Within r2SCAN, NaLi5Nb2Si8O24 in P1 is found to have a ρ$_{calc}$ of 3.14 g/cm³, a signed distance to the hull of all other phases (positive above) of 25 meV atom⁻¹ and a crystal binding energy relative to isolated atoms of 6.03 eV per atom.